At the r²SCAN+rVV10 level, the (1 0 0) surface plane of AgNbO7Se2 (No. 63) (terminated by Se over O, from the bulk band edges) shows a surface ionisation energy of 5.0 eV.